First-principles data

Compound & Space group & Method & Result \\
\hline
In$_{4}$P$_{3}$As & Amm2, no. 38 & GFN1-xTB (tight binding) & unit cell volume 430.6 Å³; number of formula units Z 2 \\
Hf$_{2}$PtNiSi$_{4}$ & Pm, no. 6 & r²SCAN & unit cell volume 117.6 Å³; number of atoms in the cell 8; volume per atom 14.69 Å³ \\
CaY2O4 & Fd-3m & PBEsol & unit cell volume 866.8 Å³; number of atoms in the cell 56; volume per atom 15.48 Å³ \\
BaZnSb$_{2}$O$_{5}$ & I$\bar{4}$c2, no. 120 & r²SCAN & unit cell volume (72 atoms) 1402 Å³ \\
K2LiGaF6 & Fm-3m & HSE06 & unit cell volume 513.2 Å³; number of atoms in the cell 40 \\
In$_{2}$AlAs$_{2}$Sb & P3m1, no. 156 & MACE-MPA-0 (machine-learned potential) & unit cell volume (Z = 1) 177.9 Å³; volume per atom 29.66 Å³ \\
Mg$_{2}$Sc$_{2}$O$_{5}$ & P2$_{1}$/c, no. 14 & r²SCAN & unit cell volume (Z = 4) 371.2 Å³ \\
K$_{2}$Ca$_{2}$Fe$_{4}$O$_{9}$ & P4/mmm, no. 123 & r²SCAN & unit cell volume (Z = 1) 215.9 Å³; volume per atom 12.70 Å³ \\
ordered Cd$_{0.25}$Hg$_{0.5}$Zn$_{0.25}$S & Fmm2, no. 42 & PBEsol & unit cell volume 754.8 Å³; number of atoms in the cell 32 \\
Ta$_{2}$VSi$_{2}$ & P4/mbm, no. 127 & LDA & unit cell volume (Z = 2) 143.8 Å³ \\
CaCu5 & P6/mmm & PET-OMAD-S (machine-learned potential) & unit cell volume (6 atoms) 86.90 Å³; volume per atom 14.48 Å³ \\
Rh$_{3}$Ru & Pm$\bar{3}$m, no. 221 & HISS & unit cell volume (Z = 1) 53.12 Å³ \\
AgCu & P4/mmm, no. 123 & EAM (force field) & unit cell volume 29.82 Å³; number of formula units Z 1; volume per atom 14.91 Å³ \\
BiAlPd2V4 & Cm & PBEsol & unit cell volume (Z = 2) 240.2 Å³ \\
CoNiZn2 & P4/mmm & r2SCAN+rVV10 & unit cell volume 45.22 Å³; number of atoms in the cell 4 \\
NbPt3 & I4/mmm & optB88-vdW & unit cell volume (Z = 2) 128.5 Å³ \\
Al$_{6}$S$_{7}$ & P2$_{1}$/m, no. 11 & PET-OMat-S (machine-learned potential) & unit cell volume (Z = 2) 484.2 Å³ \\
ZnV$_{2}$O$_{6}$ & C2, no. 5 & PBEsol & unit cell volume (18 atoms) 235.2 Å³ \\
C54-TiSi$_{2}$ & - & revTPSS & unit cell volume 330.5 Å³; number of formula units Z 8 \\
cubic perovskite SrFeO3 & Pm-3m & PBEsol & unit cell volume (5 atoms) 54.66 Å³ \\
Ti$_{2}$W$_{3}$Pt & P4/mmm, no. 123 & r²SCAN & unit cell volume (6 atoms) 94.26 Å³; volume per atom 15.71 Å³ \\
TiTaW2 & F-43m & LDA & unit cell volume 249.7 Å³; number of formula units Z 4 \\
Ca$_{2}$O(OH)$_{2}$ & P$\bar{3}$m1, no. 164 & r2SCAN+rVV10 & unit cell volume 82.04 Å³; number of atoms in the cell 7; volume per atom 11.72 Å³ \\
W$_{2}$Ni$_{2}$Pd$_{3}$ & Immm, no. 71 & r²SCAN & unit cell volume (Z = 2) 192.5 Å³; volume per atom 13.75 Å³ \\